crystal & symmetry & case & lab value & theory & remark & result \\
\hline
Mg1 Mn1 O6 Sb1 & #163 & - & - & r2SCAN+U & - & density 5.10 g/cm³ \\
Pb2 Ra1 Se2 Te1 & #63 & - & - & r2SCAN+rVV10 & - & density 7.63 g/cm³; energy above competing phases 126 meV/atom; cohesive energy 3.64 eV/atom \\
K3GeBS5 & P-1 & - & - & r²SCAN & - & density 1.98 g/cm³; energy above competing phases 42 meV/atom; cohesive energy 3.77 eV/atom \\
rock salt barium monotelluride & #225 & - & density = 5.13 g/cm³ (298 K), cohesive energy = 707 kJ/mol, or 3.66 eV per atom (heats of formation) & r²SCAN & - & density 4.99 g/cm³; energy above competing phases -312 meV/atom; cohesive energy 4.27 eV/atom \\
Bi2 Ca2 O7 & #12 & - & - & r²SCAN & - & density 5.245 g/cm³; mean distance to the nearest neighbour 2.056 Å; lattice constant a 7.120 Å; lattice constant b 9.988 Å; lattice constant c 5.531 Å; β of the conventional cell 100.8 ° \\
ScSbTe3 & Pnma & - & - & r2SCAN+rVV10 & - & density 5.60 g/cm³; energy above competing phases 23 meV/atom; cohesive energy 3.64 eV/atom \\
In5 Zn1 Zr6 & #65 & - & - & r²SCAN & - & density 7.68 g/cm³; energy above competing phases 18 meV/atom; cohesive energy 4.36 eV/atom; states at Fermi level 0.66 per eV per atom \\
a-Al$_2$O$_3$-SrO-HfO$_2$-SiO$_2$ (molar ratio 47.1:32.4:10.3:10.3) & - & - & - & r2SCAN+rVV10 & a learned potential made the glass & density 3.86 g/cm³ \\
Al2 Ni1 Rh1 & #123 & - & - & r2SCAN+rVV10 & - & density 7.20 g/cm³; energy above competing phases 25 meV/atom; cohesive energy 5.44 eV/atom; states at Fermi level 0.39 per eV per atom \\
La3Ni2C6 & I4/mmm & - & - & r²SCAN & - & density 6.085 g/cm³; mean distance to the nearest neighbour 2.199 Å; lattice constant a 3.736 Å; lattice constant c 23.70 Å; mean distance from the C site to its first shell of neighbours 2.213 Å \\
Mn5PtAs2 & P4/nmm & - & - & r2SCAN+rVV10 & - & density 8.28 g/cm³; energy above competing phases 20 meV/atom; cohesive energy 4.15 eV/atom; states at Fermi level 0.36 per eV per atom \\
ordered In$_{0.6}$Ga$_{0.4}$As$_{0.4}$Sb$_{0.6}$ & #5 & - & - & r²SCAN & - & density 5.559 g/cm³; mean distance to the nearest neighbour 2.580 Å; lattice constant a 13.86 Å; lattice constant b 6.216 Å; lattice constant c 9.766 Å; β of the conventional cell 134.8 ° \\
Al3 Pm1 & #194 & - & - & r²SCAN & - & density 4.52 g/cm³; energy above competing phases -36 meV/atom; states at Fermi level 0.31 per eV per atom \\
a-Ga$_2$O$_3$-In$_2$O$_3$-ZnO (40.9 mol% In$_2$O$_3$ and 18.2 mol% ZnO, balance Ga$_2$O$_3$) & - & - & - & r2SCAN+rVV10 & a learned potential made the glass & density 6.20 g/cm³ \\
Au1 In2 Zr2 & #115 & - & - & r²SCAN & - & density 8.90 g/cm³; energy above competing phases 137 meV/atom; cohesive energy 4.33 eV/atom; states at Fermi level 0.44 per eV per atom \\
Cu3VSe2S2 & Cmm2 & - & - & r²SCAN & - & density 4.680 g/cm³; mean distance to the nearest neighbour 2.267 Å; lattice constant a 7.618 Å; lattice constant b 7.888 Å; lattice constant c 5.476 Å; mean distance from Se to its 4 nearest neighbours 2.395 Å \\
Ag1 La2 Pt3 Sn4 & #115 & - & - & r²SCAN & - & density 10.4 g/cm³ \\
yttrium monobismuthide & #139 & nonmagnetic calculation & - & r²SCAN & - & density 7.72 g/cm³; cohesive energy 4.16 eV/atom; states at Fermi level 0.087 per eV per atom \\
defect chalcopyrite ZnGa2S4 & I-4 & - & density = 3.8 g/cm³ (defect chalcopyrite, structure uncertain) & r²SCAN & - & density 3.77 g/cm³; energy above competing phases -30 meV/atom; cohesive energy 3.58 eV/atom \\
Pd4Pt9Hg4Bi10 & P-1 & - & - & r2SCAN+rVV10 & - & density 14.34 g/cm³; energy above competing phases 57 meV/atom; cohesive energy 3.96 eV/atom; states at Fermi level 0.41 per eV per atom \\
amorphous Si74Ta19Al7 oxynitride with 35% N & - & - & - & a learned potential & - & density 3.748 g/cm³; number density 74.093 atoms/nm³; mean coordination of the cations 4.188 \\
F2 S2 Sb1 Sc1 & #31 & - & - & r2SCAN+D3(BJ) & - & density 3.648 g/cm³; mean distance to the nearest neighbour 2.203 Å; lattice constant a 3.565 Å; lattice constant b 7.087 Å; lattice constant c 9.686 Å; mean distance from the Sc site to its 6 nearest neighbours 2.331 Å \\
Rh1 W2 Zn1 & #99 & - & - & r²SCAN & - & density 15.08 g/cm³; energy above competing phases 61 meV/atom; cohesive energy 5.89 eV/atom; states at Fermi level 0.51 per eV per atom \\
Fe3 Nb1 Pt3 Ti1 & #25 & 1/1 SL & - & GGA-PBEsol & - & density 13.69 g/cm³; mean distance to the nearest neighbour 2.614 Å; lattice constant a 3.785 Å; lattice constant b 3.829 Å; lattice constant c 7.481 Å; mean distance from Nb to its 12 nearest neighbours 2.683 Å \\